DFT results

TiRhSn (space group Cm)
functional: r2SCAN meta-GGA
C11: 248 GPa
C12: 103 GPa
C13: 105 GPa
C22: 254 GPa
C23: 83.3 GPa
C33: 199 GPa

Ca2NiCoN2 (space group P42/mnm)
functional: r2SCAN meta-GGA
shear modulus of elasticity: 56 GPa

LaYIn3 (space group Cmcm)
functional: r2SCAN meta-GGA
C44: 39.5 GPa
C55: 55.5 GPa
C66: 34.5 GPa

Cu2MgGeSe4 (space group I-42m)
functional: r2SCAN meta-GGA
average linear coefficient of thermal expansion (CTE) at 1000 K: 10.0 ×10⁻⁶ K⁻¹
average linear coefficient of thermal expansion (CTE) at 1300 K: 10.0 ×10⁻⁶ K⁻¹

LiSr2AsO (space group P4/mmm)
functional: DFT (PBEsol)
second-order elastic constant C44: 44.48 GPa
Poisson's ratio from the Hill-averaged bulk and shear moduli: 0.195
polycrystalline longitudinal sound velocity: 5.125 km/s
polycrystalline transverse sound velocity: 3.156 km/s
θD from elastic constants: 378.4 K

CuZn3InS5 (space group P1), Zn on Cu's site, site 1a at 0.5 0.87 0.4, in the growth that favours it most
functional: r²SCAN with HSE06 band edges
remark: further charges may be stable
formation energy E_f of the defect with charge +1 for a Fermi level at the top of the valence band: -1.02 eV
formation energy E_f of the defect with charge -1 for a Fermi level at the top of the valence band: 3.36 eV

a-Hf0.62La0.38O1.81
functional: r²SCAN+rVV10
remark: a learned potential made the glass
optical dielectric constant: 4.29
relative permittivity εr (static): 23.9

C4H5O4NS (space group P-1)
functional: r²SCAN+rVV10
bulk modulus: 14 GPa

Sc3BO6 (space group Cmc21), temperature: 600 K
functional: r2SCAN meta-GGA
lattice contribution to the thermal conductivity along a within one grain of size 100 nm: 2.9 W/m·K
b-axis lattice thermal conductivity of a single 100 nm grain: 2.3 W/m·K
c-axis lattice thermal conductivity of a single 100 nm grain: 3.9 W/m·K

Zr5NO2(110) surface (space group C2/c), 9.8 Å thick film
functional: r²SCAN+rVV10
D(E) averaged from about 0.2 eV below to about 0.2 eV above EF: 0.620 states/eV per atom

Ga3AlBSb5 (space group R3m)
functional: r2SCAN meta-GGA
ΔHf: -0.02 eV/atom

alpha-BeH2 (space group Ibam)
functional: B3LYP
ΔHf: -0.21 eV/atom
experimental value: BeH2 (phase not stated): formation enthalpy -19 kJ/mol (298 K)